(001) HfAu2 surface (I4/mmm, #139), outermost layer Au, subsurface Hf by r²SCAN → surface energy 1.68 J/m2
(101) Ir2PdGa3 surface (P4/mmm, #123), 11.2 Å film by GGA-PBEsol → surface energy 1.91 J/m2
(011) B19 MoIr surface (Pmma, #51) by r²SCAN → surface energy 2.92 J/m2
kravtsovite (PdAg2S), (310) surface plane by r²SCAN → surface energy 0.72 J/m2
(10-11) In6Al7 surface (R-3m, #166), 9.5 Å film by r²SCAN → surface energy 0.56 J/m2
disilicon dinitride oxide (Si2ON2) (Cmc2_1, #36), (221) surface plane by r²SCAN+rVV10 (remark: may be polar) → surface energy 2.77 J/m2
BaGe (Cmcm), (110) surface, ending in Ba over Ge by r²SCAN → surface energy 0.83 J/m2
(11-20) Ti3MoFe8 surface (R3m, #160) by r²SCAN → surface energy 2.61 J/m2